DFT results

We ran r2SCAN+rVV10 on monoclinic Hf<sub>2</sub>TiSe<sub>6</sub> (hafnium titanium selenide) (space group C2/m, no. 12) and found that its monolayer IP is 5.69 eV, its monolayer electron affinity χ is 5.35 eV, its geometric thickness of one layer (without vdW radii) is 3.16 Å, its relaxation strain of the exfoliated layer is 0.0 %, its repeat distance per layer in the bulk is 6.33 Å and its minimum interlayer atom–atom distance is 3.83 Å.

When tetragonal Ba-Ag-In compound BaAg<sub>4</sub>In<sub>2</sub> (space group I4/mcm, no. 140) is calculated with DFT (r2SCAN), the partial DOS of Ba 5d states at E<sub>F</sub> per eV and Ba atom is 0.78, the partial DOS of Ag 4d states at E<sub>F</sub> per eV and Ag atom is 0.068, the partial DOS of In 5s states at E<sub>F</sub> per eV and In atom is 0.057 and the partial DOS of In 5p states at E<sub>F</sub> per eV and In atom is 0.81.

We ran PET-OMat-S (machine-learned potential) on monoclinic Ta-Ru-Ir-Co compound Ta<sub>2</sub>Ru<sub>2</sub>IrCo<sub>3</sub> (space group C2/m, no. 12) and found that its Hill shear modulus is 131.9 GPa, its Young's modulus E in the Hill approximation is 336.0 GPa, its Poisson's ratio (Voigt–Reuss–Hill average) is 0.274, its polycrystalline longitudinal elastic wave velocity v<sub>l</sub> is 5.467 km/s, its speed of sound (shear waves, polycrystal) is 3.049 km/s and its Debye temperature from elastic constants is 422.9 K.

When monoclinic NaTlIn<sub>2</sub>Cl<sub>4</sub> (sodium thallium indium chloride) (space group P2/m, no. 10) is calculated with DFT (r2SCAN), the lowest optical phonon frequency at Γ (imaginary shown as negative) is -35.91 1/cm, the average electronic part of the relative permittivity is 4.208 and the long-wavelength index of refraction (isotropic average) is 2.051.

We ran r2SCAN+rVV10 on monoclinic BiIn<sub>2</sub>SbTe<sub>4</sub> (space group P2/m, no. 10) and found that its average partial charge on bismuth by Bader partitioning is 0.70 e, its average partial charge on indium by Bader partitioning is 0.55 e, its average partial charge on antimony by Bader partitioning is 0.54 e and its average partial charge on tellurium by Bader partitioning is -0.59 e.

We ran DFT (r2SCAN) on CaNi2Cu3 (space group P6/mmm) and found that its Im ε<sub>inter</sub> at ħω = 3 eV is 12 and its Im ε<sub>inter</sub> at ħω = 5 eV is 4.4.

When Ba2MgBi2 (space group Cmc21) is calculated with r2SCAN and r2SCAN+rVV10, the largest component of the Pockels tensor is 1.61 pm/V, the maximum n³r is 49.1 pm/V and the maximum electro-optic figure of merit n³r/ε (ε along the field) is 3.06 pm/V.

When triclinic Ca<sub>4</sub>Mg<sub>3</sub>FeSi<sub>8</sub>O<sub>24</sub> (space group P1, no. 1) is calculated with r2SCAN+U, the magnetization is 0.11 T.

When monoclinic RaTi(PO<sub>4</sub>)<sub>2</sub> (space group C2/m, no. 12) is calculated with DFT (r2SCAN), the m<sub>e</sub>* along b is 1.1 m_e, the m<sub>e</sub>* (3° from [10−1]) is 17 m_e and the electron effective mass along [101] is 19 m_e.

We ran hybrid DFT (HSE06) on tetragonal CsRb<sub>2</sub>FeCl<sub>5</sub> (cesium rubidium iron chloride) (space group I4/mcm, no. 140) and found that its magnitude of the largest Fe magnetic moment within atomic spheres is 3.49 μ_B.

We ran DFT (r2SCAN) on sodalite-type Li<sub>4</sub>Al<sub>3</sub>Si<sub>3</sub>O<sub>12</sub>Cl and found that its CBM effective mass is 0.51 m_e.

We ran r2SCAN+rVV10 on triclinic C<sub>12</sub>H<sub>16</sub>Cl<sub>2</sub>CuN<sub>4</sub>O<sub>8</sub> (space group P-1, no. 2) and found that its m<sub>e</sub>* (DOS) is 17 m_e, its effective DOS N<sub>c</sub> (T = 300 K) is 1.8e+21 per cm³, its spacing of the two lowest conduction bands in the spin channel of the CBM is 1.03 eV, its energy separation to the opposite-spin conduction band minimum is 1.01 eV, its DOS effective mass m*<sub>DOS</sub> (holes) is 13 m_e and its effective density of states for holes at T = 300 K is 1.2e+21 per cm³.

When Se on the S site in orthorhombic Cd<sub>3</sub>SeS<sub>2</sub> (space group Fdd2, no. 43) (8a site (0, 0, 0.13), most favorable growth conditions for the defect) is calculated with r2SCAN+rVV10 with HSE06 band edges, the midgap formation energy is 0.03 eV.

We ran DFT (r2SCAN) on monoclinic SnGeSi<sub>2</sub>O<sub>8</sub> (space group Pm, no. 6) and found that its a-axis lattice constant is 4.354 Å, its lattice constant b is 2.863 Å, its c lattice constant is 8.863 Å, its ρ is 5.644 g/cc, its mean NN distance is 1.829 Å and its mean nearest-neighbour (NN) distance of tin for a coordination number of 6 is 2.020 Å.

We ran DFT (r2SCAN) on hexagonal Ho<sub>3</sub>CuSiSe<sub>7</sub> (space group P6<sub>3</sub>, no. 173) and found that its conduction-band effective mass parallel to the ab plane is 0.72 m_e and its electron effective mass along c is 0.85 m_e.

When Na2CdCl4 (space group Pbam) is calculated with r2SCAN shifted to the HSE06 gap, the optical absorption edge at 1 μm⁻¹ (direct transitions only) is 5.43 eV, the calculated onset energy in excess of the band gap E<sub>g</sub> is 0.31 eV, the optical absorption edge at 10 μm⁻¹ (direct transitions only) is 5.97 eV, the optical absorption coefficient for vertical transitions at a wavelength of 589 nm is 0.00 per μm and the limiting efficiency of a 0.5-micrometre-thick solar cell based on the direct absorption spectrum is 0.0 %.

When holes in TbPO4 (space group I41/amd) is calculated with hybrid DFT (HSE06), the (S²σ/τ)_max at T = 300 K is 20 ×10¹⁰ W/(m K² s), the (S²σ/τ)_max at T = 600 K is 52 ×10¹⁰ W/(m K² s) and the (S²σ/τ)_max at T = 900 K is 68 ×10¹⁰ W/(m K² s).

We ran r2SCAN+rVV10 on orthorhombic LaYO<sub>3</sub> (100) on chalcopyrite CuAlTe<sub>2</sub> (110) and found that its work of interfacial separation is 1.45 J/m2, its minimum atom–atom distance between film and substrate is 1.73 Å and its interface dipole potential is -1.46 eV.

We ran r2SCAN+rVV10 with HSE06 band edges on P63/mmc BaNiO3(10-10) on Pcca BiGaO3(010) and found that its valence-band edge of BaNiO<sub>3</sub> above that of BiGaO<sub>3</sub> is -0.67 eV and its conduction-band edge of BaNiO<sub>3</sub> above that of BiGaO<sub>3</sub> is -0.42 eV.

When Fe substituting for Ca in trigonal Sr<sub>2</sub>CaO<sub>3</sub> (strontium calcium oxide) (space group P-3m1, no. 164) is calculated with hybrid DFT (HSE06), the double donor level (2+/1+) above E<sub>v</sub> is 0.29 eV, the double donor level (2+/1+) below E<sub>c</sub> is 4.58 eV, the donor level (1+/0) above E<sub>v</sub> is 2.26 eV, the donor level (1+/0) below E<sub>c</sub> is 2.61 eV, the acceptor level (0/1-) above E<sub>v</sub> is 4.50 eV and the acceptor level (0/1-) below E<sub>c</sub> is 0.37 eV.

We ran r2SCAN, against HSE06's band edges on a N interstitial in orthorhombic Zr<sub>3</sub>O<sub>3</sub>N<sub>2</sub> (space group Cmcm, no. 63) and found that its defect donor level below the conduction band edge is 2.49 eV, its acceptor ionization energy is 1.99 eV and its ionisation energy of the defect's deepest level with respect to the closer band edge is 1.99 eV.

We ran hybrid DFT (HSE06) on rhombohedral Zn<sub>2</sub>Mg<sub>2</sub>SeTe<sub>3</sub> (space group R3m, no. 160) (uniaxial strain ε = -2% along [11-20]) and found that its lowest optical phonon frequency at Γ (imaginary shown as negative) is 31.31 1/cm.

We ran HSE06 with spin–orbit coupling on conduction electrons in monoclinic lanthanum pyrosilicate (La<sub>2</sub>Si<sub>2</sub>O<sub>7</sub>) (space group P2<sub>1</sub>/c, no. 14) and found that its Seebeck coefficient α for a doping density of 1e+18/cm³ at 300 K is -411 uV/K, its Seebeck coefficient α for a doping density of 1e+19/cm³ at 300 K is -219 uV/K and its Seebeck coefficient α for a doping density of 1e+20/cm³ at 300 K is -88 uV/K.

We ran DFT (r2SCAN) on tetragonal La-Y-Al compound LaY<sub>2</sub>Al (space group P4/mmm, no. 123) and found that its elastic stiffness C11 is 73.9 GPa, its elastic stiffness C12 is 12.8 GPa, its elastic stiffness C13 is 38.3 GPa, its elastic stiffness C33 is 53.2 GPa, its elastic stiffness C44 is 47.7 GPa and its elastic stiffness C66 is 34.9 GPa.

We ran DFT (r2SCAN) on CaNi2Sn2 (space group C2/m) and found that its formation energy is -0.4 eV/atom.

We ran DFT (r2SCAN) on monoclinic Sc<sub>2</sub>NiGe (scandium nickel germanide) (space group P2<sub>1</sub>/m, no. 11) and found that its elastic stiffness C11 is 189 GPa, its elastic stiffness C12 is 72.1 GPa, its elastic stiffness C13 is 49.0 GPa, its elastic stiffness C22 is 175 GPa, its elastic stiffness C23 is 92.0 GPa and its elastic stiffness C33 is 135 GPa.

We ran DFT (r2SCAN) on alpha-PbO2-type SnO2 (space group Pbcn) (-4.5% biaxial strain in the (100) plane, other dimensions held) and found that its mean NN distance is 1.977 Å, its distance from tin to the closest atom in its first coordination shell is 1.977 Å and its maximum first-shell bond length around tin is 2.072 Å.

When the (0001) surface plane of hexagonal BaPdAs (barium palladium arsenide) (space group P-6m2, no. 187) (terminated by a half layer of Ba, with PdAs beneath) is calculated with r2SCAN+rVV10, the vertical relaxation of surface barium (negative towards the centre of the slab) is -0.41 Å.

When hexagonal Mo<sub>3</sub>AsP<sub>2</sub> (space group P-6m2, no. 187) is calculated with DFT-PBEsol (remark: without LO-TO splitting), the highest Γ-point phonon frequency is 442 1/cm.

When SrPd2CdAl (space group I-4m2) is calculated with DFT (LDA), the formation energy is -0.6 eV/atom.

We ran hybrid DFT (HSE06) on the F-Al pair (F<sub>i</sub>–Al<sub>Ga</sub>) in monoclinic indium gallium zinc oxide (InGaZnO<sub>4</sub>) (space group P2/m, no. 10) (modeled as an ordered alloy) (remark: Al_Ga–F_i can rearrange into a lower defect; F_i can rearrange into a lower defect) and found that its association energy for (Al<sub>Ga</sub>-F<sub>i</sub>)<sup>2+</sup> from Al<sub>Ga</sub><sup>0</sup> + F<sub>i</sub><sup>2+</sup> (positive = bound) is 0.22 eV, its association energy for (Al<sub>Ga</sub>-F<sub>i</sub>)<sup>0</sup> from Al<sub>Ga</sub><sup>0</sup> + F<sub>i</sub><sup>0</sup> (positive = bound) is 0.22 eV and its association energy for (Al<sub>Ga</sub>-F<sub>i</sub>)<sup>1-</sup> from Al<sub>Ga</sub><sup>0</sup> + F<sub>i</sub><sup>1-</sup> (positive = bound) is 0.15 eV.

When orthorhombic AgScSnS<sub>3</sub> (silver scandium tin sulfide) (space group Cmcm, no. 63) is calculated with r2SCAN shifted to the HSE06 gap, the long-wavelength limit of the optical refractive index n<sub>∞</sub> is 3.04, the clamped-ion dielectric permittivity ε(∞) is 9.23, the n(589 nm) is 4.10, the long-wavelength refractive-index anisotropy is 0.115, the birefringence at 589 nm is 0.950 and the optical absorption edge at 1 μm⁻¹ (direct transitions only) is 2.06 eV.